{"formula": "rhombohedral K3Ag3P2", "sg": "R-3m", "xc": "r2SCAN+rVV10", "energy above hull [meV/atom]": 0.0, "cohesive energy [eV/atom]": 2.81, "density [g/cm³]": 4.06}
{"formula": "monoclinic Rb3AgF6", "sg": "P21/c", "xc": "r2SCAN", "energy above hull [meV/atom]": 0.0, "cohesive energy [eV/atom]": 3.36, "density [g/cm³]": 4.05}
{"formula": "K2CaNb2O7", "sg": "I4/mmm", "xc": "r2SCAN", "energy above hull [meV/atom]": 13, "cohesive energy [eV/atom]": 5.89, "density [g/cm³]": 4.07}
{"formula": "trigonal Eu2(CN2)F2", "sg": "P-3m1", "xc": "r2SCAN", "energy above hull [meV/atom]": 13, "cohesive energy [eV/atom]": 5.62, "density [g/cm³]": 5.48}
{"formula": "monoclinic La2NiPtO6", "sg": "C2/m", "xc": "r2SCAN+U", "energy above hull [meV/atom]": 12, "density [g/cm³]": 8.39, "formation energy with spin-orbit coupling [eV/atom]": -2.461}
{"formula": "monoclinic Cs4PdP2Se8", "sg": "P21/c", "xc": "r2SCAN+rVV10", "energy above hull [meV/atom]": 0.0, "cohesive energy [eV/atom]": 3.31, "density [g/cm³]": 4.44}
{"formula": "tetragonal NaCu2AcF8", "sg": "I422", "xc": "r2SCAN", "energy above hull [meV/atom]": 32, "cohesive energy [eV/atom]": 4.54, "density [g/cm³]": 5.26, "formation energy with spin-orbit coupling [eV/atom]": -2.916}
{"formula": "monoclinic BaAg2NiF6", "sg": "P21/c", "xc": "r2SCAN+U", "energy above hull [meV/atom]": 77, "density [g/cm³]": 5.72}
{"formula": "triclinic Ag5F7", "sg": "P-1", "xc": "r2SCAN", "energy above hull [meV/atom]": 2, "cohesive energy [eV/atom]": 2.96, "density [g/cm³]": 6.47}
{"formula": "monoclinic RbAgHgSe2", "sg": "C2/m", "xc": "r2SCAN+rVV10", "energy above hull [meV/atom]": 41, "cohesive energy [eV/atom]": 2.62, "density [g/cm³]": 6.25, "formation energy with spin-orbit coupling [eV/atom]": -0.597}
{"formula": "monoclinic RbB3N2H12", "sg": "P21/c", "xc": "r2SCAN", "energy above hull [meV/atom]": 44, "cohesive energy [eV/atom]": 3.58, "density [g/cm³]": 1.54}
{"formula": "trigonal SmYGeI2", "sg": "P3m1", "xc": "r2SCAN+rVV10", "remark": "4f levels left out", "energy above hull [meV/atom]": 3, "density [g/cm³]": 5.64, "formation energy with spin-orbit coupling [eV/atom]": -1.435}
{"formula": "monoclinic N2S3O", "sg": "Cc", "xc": "r2SCAN+rVV10", "energy above hull [meV/atom]": 386, "cohesive energy [eV/atom]": 3.51, "density [g/cm³]": 2.14}
{"formula": "monoclinic Al2TiI2Br6", "sg": "C2/m", "xc": "r2SCAN+U+rVV10", "energy above hull [meV/atom]": 11, "density [g/cm³]": 3.72, "formation energy with spin-orbit coupling [eV/atom]": -1.167}
{"formula": "orthorhombic La2SnS5", "sg": "Pbam", "xc": "r2SCAN", "energy above hull [meV/atom]": 0.0, "cohesive energy [eV/atom]": 5.02, "density [g/cm³]": 5.07, "formation energy with spin-orbit coupling [eV/atom]": -1.782}
{"formula": "orthorhombic Rb4PbP2S8", "sg": "Ibam", "xc": "r2SCAN+rVV10", "energy above hull [meV/atom]": 0.0, "cohesive energy [eV/atom]": 3.58, "density [g/cm³]": 3.54, "formation energy with spin-orbit coupling [eV/atom]": -1.024}
{"formula": "orthorhombic BaSrSnSe4", "sg": "Ama2", "xc": "r2SCAN+rVV10", "energy above hull [meV/atom]": 20, "cohesive energy [eV/atom]": 4.20, "density [g/cm³]": 4.85, "formation energy with spin-orbit coupling [eV/atom]": -1.568}
{"formula": "hexagonal Rb2BO3", "sg": "P63/mmc", "xc": "r2SCAN", "energy above hull [meV/atom]": 54, "cohesive energy [eV/atom]": 4.68, "density [g/cm³]": 3.25}
{"formula": "NaNpSeS", "sg": "R3m", "xc": "r2SCAN+rVV10", "energy above hull [meV/atom]": 69, "cohesive energy [eV/atom]": 4.70, "density [g/cm³]": 5.95, "formation energy with spin-orbit coupling [eV/atom]": -1.644}
{"formula": "orthorhombic Ba2Nb2O7", "sg": "Cmc21", "xc": "r2SCAN", "energy above hull [meV/atom]": 10, "cohesive energy [eV/atom]": 6.52, "density [g/cm³]": 5.76}
{"formula": "K6LiFe24S26Cl", "sg": "Pmm2", "xc": "r2SCAN", "energy above hull [meV/atom]": 0.0, "cohesive energy [eV/atom]": 4.20, "density [g/cm³]": 3.55}
{"formula": "monoclinic Na3Nd2ErTe6", "sg": "C2/m", "xc": "r2SCAN+rVV10", "remark": "4f levels left out", "energy above hull [meV/atom]": 3, "density [g/cm³]": 5.57, "formation energy with spin-orbit coupling [eV/atom]": -1.553}
{"formula": "monoclinic Rb2U3WO12", "sg": "C2/m", "xc": "r2SCAN+U", "energy above hull [meV/atom]": 47, "density [g/cm³]": 6.32}
{"formula": "KRuCl4", "sg": "P-1", "xc": "r2SCAN+rVV10", "energy above hull [meV/atom]": 19, "cohesive energy [eV/atom]": 3.47, "density [g/cm³]": 3.20}